When the 99Ru Mössbauer spectrum of Sc₃RuGaAl₂Ge₂ (space group Amm2, No. 38) is calculated with r2SCAN, the Ru isomer shift relative to Ru metal is -0.21 mm/s, the quadrupolar coupling constant at the Ru nucleus is 0.12 mm/s, the Vzz at the Ru nucleus is 1.56 ×10²¹ V/m² and the (Vxx − Vyy)/Vzz at the Ru site is 0.90.
When the 99Ru Mössbauer spectrum of Rb₂KRuOF₅ (space group I4mm, No. 107) is calculated with r2SCAN, the Ru isomer shift relative to Ru metal is -0.43 mm/s, the quadrupolar coupling constant at the Ru nucleus is 0.48 mm/s, the Vzz at the Ru nucleus is 6.26 ×10²¹ V/m² and the (Vxx − Vyy)/Vzz at the Ru site is 0.00.
When the 99Ru Mössbauer spectrum of Zr6RuPt (space group I4/mmm) is calculated with r2SCAN, the Ru isomer shift relative to Ru metal is 0.02 mm/s, the quadrupolar coupling constant at the Ru nucleus is -0.56 mm/s, the Vzz at the Ru nucleus is -7.20 ×10²¹ V/m² and the (Vxx − Vyy)/Vzz at the Ru site is 0.00.